L12 Fe3Ga
functional: optB86b-vdW
net spin moment: 1.72 Bohr magnetons per atom

Ti8WSb2 [Immm, orthorhombic]
functional: r²SCAN
net spin moment: 0.00 Bohr magnetons per atom